At the r2SCAN+rVV10 level, delafossite PtCoO2(0001)/β-K2SO4(100) shows a shortest interatomic distance across the interface of 2.16 Å and a dipole-induced potential shift at the interface of 3.91 eV.
At the r2SCAN+D3(BJ) level, RbK2P (Fm-3m) shows a hole effective mass (harmonic mean over directions) of 1.143 m0.
According to r2SCAN, a neutral vanadium vacancy in V3B2 (P4/mbm) (Wyckoff 2a, (x, y, z) = (0, 0, 0), V-rich chemical potentials) has a ΔE_f of 3.95 eV.
According to r2SCAN+rVV10 with HSE06 band edges, a K vacancy in K8At5Br3 (R-3m) (Wyckoff site 18h, x = 0.16, y = 0.84, z = 0.59, growth conditions giving the lowest defect formation energy) has a defect formation energy at mid-gap of 0.04 eV.
According to r2SCAN with spin–orbit coupling, Sr6Al7O16F (I-42d) has a spin splitting of the valence band of 0.00 meV and a spin splitting of the conduction band of 0.00 meV.
At the r2SCAN+rVV10 level, C10H16CdN2O4S4 (P-1) shows an elastic stiffness constant C45 of -0.7 GPa, an elastic stiffness constant C46 of -1.0 GPa and an elastic stiffness constant C56 of 2.4 GPa.
According to r2SCAN, ZrOSe (P213) has an average Bader charge of Zr of 2.39 e, an average Bader charge of O of -1.32 e and an average Bader charge of Se of -1.07 e.
According to r2SCAN, CaCu2Au10 (Fmmm) has an absorptive part of the interband relative permittivity at 3 eV of 8.4 and an absorptive part of the interband relative permittivity at 5 eV of 5.0.